Simulation summary

With r²SCAN, we obtain for amorphous Si71Ba29 oxynitride with 45% N (remark: a learned potential made the glass) an ε(0) of 9.564.

Calculations on a-Zr–Y–O (19.8 at.% Zr, 16.2 at.% Y and 64 at.% O) with r²SCAN (remark: a learned potential made the glass) yield an ε(0) of 20.503.

Calculations on a-Si–B–O–N (25.1 at.% Si, 16.7 at.% B, 23.8 at.% O and 34.3 at.% N) with r²SCAN (remark: a learned potential made the glass) yield an ε(0) of 5.732.

Calculations on a-Y–Hf–La–O–N (16.4 at.% Y, 16 at.% Hf, 9.7 at.% La, 31.9 at.% O and 26.1 at.% N) with r²SCAN (remark: a learned potential made the glass) yield an ε(0) of 22.007.

Calculations on a-Ti–Ta–La–O (13.9 at.% Ti, 12.3 at.% Ta, 6.1 at.% La and 67.7 at.% O) with r²SCAN (remark: a learned potential made the glass) yield an ε(0) of 24.5.

Calculations on a-Zr–Y–Hf–O (19 at.% Zr, 11.3 at.% Y, 4.9 at.% Hf and 64.8 at.% O) with r²SCAN (remark: a learned potential made the glass) yield an ε(0) of 23.886.

With r2SCAN+rVV10, we obtain for a-SiTe4 (remark: a learned potential made the glass) a static permittivity ε_s of 20.8.

Calculations on a-Ti–Pb–O (26.2 at.% Ti, 10.7 at.% Pb and 63.1 at.% O) with r²SCAN (remark: a learned potential made the glass) yield an ε(0) of 28.6.

With r²SCAN, we obtain for a-Si–B–P–Ge–O (18.9 at.% Si, 7.8 at.% B, 5.4 at.% P, 1.7 at.% Ge and 66.3 at.% O) (remark: a learned potential made the glass) an ε(0) of 3.889.

With r²SCAN, we obtain for a-In–Ga–O (37.6 at.% In, 2.4 at.% Ga and 60 at.% O) (remark: a learned potential made the glass) an ε(0) of 15.035.

With r²SCAN, we obtain for amorphous Zr79Sr13Sc8 oxide (remark: a learned potential made the glass) an ε(0) of 22.518.

Calculations on a-Al–La–Hf–Si–O–N (25.1 at.% Al, 11.5 at.% La, 3 at.% Hf, 3 at.% Si, 38.5 at.% O and 18.9 at.% N) with r²SCAN (remark: a learned potential made the glass) yield an ε(0) of 16.131.

Calculations on amorphous Si73Al27 oxynitride with 43% N with r²SCAN (remark: a learned potential made the glass) yield an ε(0) of 6.973.

Calculations on a-Zn–In–Al–O (20.3 at.% Zn, 13.7 at.% In, 10.1 at.% Al and 55.9 at.% O) with r²SCAN (remark: a learned potential made the glass) yield an ε(0) of 12.791.

Calculations on a-Si–Al–Li–O (19.5 at.% Si, 12.5 at.% Al, 7 at.% Li and 61.1 at.% O) with r²SCAN (remark: a learned potential made the glass) yield an ε(0) of 5.156.

Calculations on amorphous Si62B23Al15 oxynitride with 20% N with r²SCAN (remark: a learned potential made the glass) yield an ε(0) of 4.57.

With r²SCAN, we obtain for a-Ti–Si–O (23.7 at.% Ti, 9.7 at.% Si and 66.7 at.% O) (remark: a learned potential made the glass) an ε(0) of 17.7.

Calculations on a-Ga–Sn–In–Zn–O (11.4 at.% Ga, 11 at.% Sn, 8.7 at.% In, 8.3 at.% Zn and 60.6 at.% O) with r²SCAN (remark: a learned potential made the glass) yield an ε(0) of 14.264.

With r²SCAN, we obtain for amorphous La78Zr22 oxide (remark: a learned potential made the glass) an ε(0) of 25.507.

Calculations on a-Zr–La–O (22.1 at.% Zr, 13.5 at.% La and 64.4 at.% O) with r²SCAN (remark: a learned potential made the glass) yield an ε(0) of 23.138.

Calculations on a-InGeSeS (atomic ratio In:Ge:Se:S = 16:18:37:29) with r²SCAN (remark: a learned potential made the glass) yield an ε(0) of 11.360.

Calculations on a-Ta–Ge–Zn–O (17.1 at.% Ta, 12.4 at.% Ge, 1.6 at.% Zn and 69 at.% O) with r²SCAN (remark: a learned potential made the glass) yield an ε(0) of 12.069.

With r²SCAN, we obtain for amorphous Al65Si35 oxynitride with 18% N (remark: a learned potential made the glass) an ε(0) of 8.04.

With r²SCAN, we obtain for amorphous Al76Si24 oxide (remark: a learned potential made the glass) an ε(0) of 8.117.

With r²SCAN, we obtain for a-Y–Al–Hf–O (15.2 at.% Y, 13.3 at.% Al, 9.5 at.% Hf and 61.9 at.% O) (remark: a learned potential made the glass) an ε(0) of 15.034.

With r²SCAN, we obtain for a-GeSbTeSe (atomic ratio Ge:Sb:Te:Se = 27:7:10:56) (remark: a learned potential made the glass) an ε(0) of 11.498.

With r²SCAN, we obtain for a-Hf–La–Ta–O (14.8 at.% Hf, 13.1 at.% La, 6.5 at.% Ta and 65.6 at.% O) (remark: a learned potential made the glass) an ε(0) of 21.006.

Calculations on amorphous Ge42Si22Te36 with r²SCAN (remark: a learned potential made the glass) yield an ε(0) of 19.201.

With r²SCAN, we obtain for a-Si–B–O–N (38.8 at.% Si, 3.8 at.% B, 5.7 at.% O and 51.7 at.% N) (remark: a learned potential made the glass) an ε(0) of 8.042.

Calculations on a-Ta–Te–O (16.5 at.% Ta, 14.1 at.% Te and 69.4 at.% O) with r²SCAN (remark: a learned potential made the glass) yield an ε(0) of 19.173.

Calculations on a-GeSeS (atomic ratio Ge:Se:S = 16:70:14) with r²SCAN (remark: a learned potential made the glass) yield an ε(0) of 7.243.

With r²SCAN, we obtain for amorphous Hf46La34Al20 oxynitride with 12% N (remark: a learned potential made the glass) an ε(0) of 20.398.